DFT results

KLiUS3 [Cmcm]; r2SCAN meta-GGA; closest Li–S contact distance 2.38 Å; closest U–S contact distance 2.72 Å; closest K–S contact distance 3.24 Å
cubic CrPt7 [Fm-3m]; r2SCAN meta-GGA; single-crystal elastic constant C11 324 GPa; single-crystal elastic constant C12 214 GPa; single-crystal elastic constant C44 79.6 GPa
monoclinic ordered Cs1.5K0.5TcO4 [C2/m]; r2SCAN meta-GGA; T_CW 1.9 K
SnBiAs [C2/m]; r2SCAN+rVV10; average imaginary part of the interband relative permittivity (800–2500 nm) 28
Cs8O3Br2 [C2/m]; r2SCAN+rVV10 shifted to the HSE06 gap; long-wavelength refractive index 1.75; optical dielectric constant 3.05; optical constant n at 589 nm 1.82; static electronic birefringence 0.038; birefringence (λ = 589 nm) 0.052; direct absorption onset at α = 1 μm⁻¹ 2.68 eV
trigonal silver aluminum disulfide [P3m1], substitutional Hg impurity at the Al site, 1/9 substitution; WC (remark: doubtful: it includes the strain energy of another functional's geometry); substitution energy 3.61 eV
orthorhombic CaBiGaB2O7 [Cmm2]; r2SCAN meta-GGA; Ga a-axis RMS displacement at 298 K 0.063 Å; root mean square displacement (RMSD) of Ga along the crystallographic b axis at 298 K 0.060 Å; root-mean-square displacement of gallium along the c axis at 298 K 0.066 Å; B a-axis RMS displacement at 298 K 0.071 Å; root mean square displacement (RMSD) of B along the crystallographic b axis at 298 K 0.070 Å; root-mean-square displacement of boron along the c axis at 298 K 0.065 Å
orthorhombic Sc5ZrZn6 [Cmmm]; r2SCAN meta-GGA; avg. Bader charge (Sc) 1.44 e; avg. Bader charge (Zr) 1.07 e; avg. Bader charge (Zn) -1.38 e
orthorhombic ordered Cs0.5Li0.5PmS2 [Cmcm]; HSE06 hybrid DFT (remark: 4f levels left out); computed smallest valence-to-conduction band separation at the same k-point 2.73 eV
kagome Fe3Sn2; r2SCAN+DMFT at 600 K with a fixed double counting, paramagnetic; DMFT-calculated electronic gap of the paramagnet 0.0 eV; maximum instantaneous local moment along a single axis (DMFT) 2.26 Bohr magnetons; largest long-lived local moment of the paramagnet along a single axis from dynamical mean-field theory 1.64 Bohr magnetons
tetragonal FrMgSb [P4/nmm]; r2SCAN+rVV10; closest Mg–Sb contact distance 2.93 Å; closest Fr–Sb contact distance 3.87 Å
monoclinic SrNiF5 [P21/c]; r2SCAN+U shifted to the HSE06 gap; refractive index (589 nm, 5° from c) 1.57; refractive index at 589 nm nearly normal to the bc plane 1.69; n_b(589 nm) 1.69
orthorhombic Ca2LaSi4 [Immm]; r2SCAN meta-GGA; bulk elastic modulus 69 GPa
YIr2Ga3 [Cmcm]; r2SCAN meta-GGA; ρλ product along the least favorable axis 19.6 ×10⁻¹⁶ Ω m²
trigonal Na2SnAs2Se6 [P-3]; r2SCAN+rVV10; effective mass of electrons 0.29 mₑ
melt-quenched amorphous Al45.5O27.3N27.3; r2SCAN+rVV10 (remark: a learned potential made the glass); average BEC of Al 2.65 e; average BEC of N -2.35 e; average BEC of O -2.07 e
rhombohedral MgZrTi3S8 [R-3m]; r2SCAN meta-GGA; formation energy per atom -1.63 eV per atom
hexagonal ZnZr4N3 [P63/mmc]; r2SCAN meta-GGA; single-crystal elastic constant C11 345 GPa; single-crystal elastic constant C12 113 GPa; single-crystal elastic constant C13 111 GPa; single-crystal elastic constant C33 269 GPa; single-crystal elastic constant C44 87.7 GPa
film of Ba3GeO(010) on ZnO(11-20); r2SCAN+rVV10; work of separation 1.27 J m-2; shortest interatomic distance across the interface 1.93 Å
film of NbB(111) on NbSb2(20-1); r2SCAN+rVV10; work of separation 2.20 J m-2; shortest interatomic distance across the interface 2.42 Å; junction contact potential -0.617 eV
PdHf7O16 [Cc], (22-3) surface; r2SCAN meta-GGA (remark: may be polar); E_surf 1.53 J m-2
Mg3Te2S [Cc], (33-1) surface; r2SCAN+rVV10; E_surf 0.54 J m-2
orthorhombic BaSr5In6 [Cmmm]; r2SCAN meta-GGA; plasma frequency 4.54 eV; RMS Fermi velocity 7.45 ×10⁵ m/s; product of resistivity and mean free path 18.7 ×10⁻¹⁶ Ω m²; lowest Drude plasma frequency 3.61 eV; largest principal plasma frequency 5.02 eV; resistivity scaling figure of merit ρλ for the best axis 15.4 ×10⁻¹⁶ Ω m²
trigonal Cs3BiPa2O9 [P-3m1]; r2SCAN shifted to the HSE06 gap; computed absorption threshold measured from the band-gap energy 0.16 eV; direct absorption onset at α = 10 μm⁻¹ 2.85 eV; 589 nm absorption coefficient due to k-conserving transitions 0.00 per μm; ideal PCE at 0.5 μm absorber thickness (direct transitions only) 7.6 %
AgCr2Se4 [Fd-3m]; r2SCAN meta-GGA; V/N 21.7 Å³/atom
galena (lead sulphide); rVV10; cell length a 6.032 Å [lab value: a = 5.936 Å (cubic, 299 K)]
orthorhombic FeCoNi5Pt [Immm]; DFT (PBEsol); V/N 11.2 Å³/atom
monoclinic MgV2S6 [C2/m], biaxially strained by +3% in the (001) plane; r2SCAN meta-GGA (remark: doubtful); static k value 20.6
rhombohedral Ta5C2Ge2Sn [R3m]; optB88-vdW; formation energy per atom 0.23 eV per atom
GaAl3N4 [Pmn21]; a fit to the RPA's screening (on r2SCAN's bands); reciprocal screening length 1.39 Å⁻¹
SbTeSe4 [P2/m]; r2SCAN+rVV10; single-crystal elastic constant C46 -4.2 GPa
BaTe2 [I4/mcm]; r2SCAN+rVV10; dω_max/dP 3.7 cm-1/GPa; mode Grüneisen parameter γ of the highest optical phonon 0.68; minimum mode Grüneisen parameter γ_min (ω ≥ 50 cm-1) 0.61; K 33 GPa